Simulation summary

## Ga3AlIn2N6 in P1
MACE-MPA-0 (machine-learned potential) results
wavenumber of the lowest-lying optical phonon at the Brillouin zone centre (negative if imaginary): 100.1 1/cm